Computed values

We ran r²SCAN on Y12Ni5Ga (Immm) and found that its unit-cell volume (36 atoms) is 878.4 Å³ and its volume per atom is 24.40 Å³. We ran r2SCAN+U on Ni2Rh2O5 (C2/m) and found that its unit cell volume is 747.4 Å³, its number of formula units Z is 8 and its volume per atom is 10.38 Å³. When C8H9NSe (P-1) is calculated with rVV10, the volume of the unit cell (38 atoms) is 391.2 Å³. We ran HSE on NbTiMo2 (Imm2) and found that its cell volume V is 129.0 Å³ and its number of formula units Z is 2. When titanium oxydifluoride (TiOF2) (P-6m2) is calculated with r²SCAN, the cell volume V is 181.7 Å³ and the number of formula units Z is 3. When MgRhGe (I4/mmm) is calculated with r²SCAN, the unit cell volume is 203.5 Å³, the number of atoms in the cell is 12 and the volume per atom is 16.96 Å³. We ran MACE-MPA-0 (machine-learned potential) on Ag2Co2TiSe6 (P-31m) and found that its conventional cell volume is 225.5 Å³, its number of formula units Z is 1 and its volume per atom is 20.50 Å³. When Pt3Ag3SnSb (Pmm2) is calculated with SevenNet-l3i5 (machine-learned potential), the unit cell volume (Z = 1) is 148.3 Å³. When MnCo3 (R-3m) is calculated with MEAM (force field), the unit cell volume (hexagonal axes) is 401.8 Å³ and the number of formula units Z is 9. We ran r²SCAN on Ca3NH (P3m1) and found that its unit cell volume (Z = 1) is 103.4 Å³ and its volume per atom is 20.68 Å³. We ran PBE+U on K3GdF6 (P21/c) and found that its unit cell volume (20 atoms) is 398.2 Å³ and its volume per atom is 19.91 Å³. We ran r2SCAN+rVV10 on PdTe4 (Pmna) and found that its volume of the unit cell is 282.0 Å³ and its number of atoms in the cell is 10. We ran r²SCAN on LiAl2 (Fm-3m) and found that its unit cell volume (12 atoms) is 210.7 Å³. We ran r2SCAN+D3 on chromium monosulfide (CrS) (C2/c) (remark: D3 may have made this false) and found that its unit cell volume (8 atoms) is 129.8 Å³. We ran r²SCAN on rhodium monoboride (RhB) (P-6m2) and found that its cell volume V (2 atoms) is 20.76 Å³ and its volume per atom is 10.38 Å³. When Ti15Ru (Pm-3m) is calculated with PET-OMat-S (machine-learned potential), the unit cell volume is 272.2 Å³ and the number of formula units Z is 1. We ran r²SCAN on RbBe2F5 (C2) and found that its unit-cell volume is 238.1 Å³ and its number of atoms in the cell is 16. When Ti3Os2SnO (Fd-3m) is calculated with r²SCAN, the volume of the unit cell is 1630 Å³ and the number of formula units Z is 16. When Fe2ScIrO6 (P-3m1) is calculated with r²SCAN, the cell volume V is 110.5 Å³ and the number of atoms in the cell is 10. We ran LDA on Sr2HfZrS6 (I4/m) and found that its volume of the unit cell is 446.9 Å³ and its number of formula units Z is 2. When rubidium hexafluorogermanate (Rb2GeF6) (P63mc) is calculated with r²SCAN, the unit cell volume (18 atoms) is 292.9 Å³. We ran PET-OMat-S (machine-learned potential) on Ba6Mo2N6O (R-3) and found that its unit cell volume (hexagonal axes) is 1035 Å³, its number of atoms in the cell is 45 and its volume per atom is 23.01 Å³. When WMoS3Se (P3m1) is calculated with LDA, the cell volume is 105.3 Å³, the number of formula units Z is 1 and the volume per atom is 17.56 Å³. We ran r²SCAN on lithium metaaluminate (LiAlO2) (P63mc) and found that its unit cell volume is 64.72 Å³, its number of atoms in the cell is 8 and its volume per atom is 8.090 Å³.